Within r2SCAN+U, double perovskite NiO6RuY2 is found to have a magnetic moment per formula unit of 0.00 μB.

rhombohedral RbTaF$_{6}$ (R-3, No. 148) was studied in HSE06, where its magnetic moment per formula unit equals 0.00 μB.